Computed values

[r2SCAN+rVV10] rock salt yttrium monotelluride, paired Te-on-Y and Y-on-Te antisites, charge: 0: site-exchange energy for two neighboring atoms = 5.92 eV